DFT results

## tetragonal BInN2 [No. 115], -0.5% (001) biaxial strain
DFT (PBEsol) results
lattice parameter a: 2.902 Å
cell parameter along the c axis: 4.661 Å
crystallographic density Dx: 6.501 g cm⁻³
mean nearest-neighbor separation: 1.770 Å
shortest B–neighbor distance in the first coordination shell: 1.658 Å
d_max from B to its first coordination shell: 1.658 Å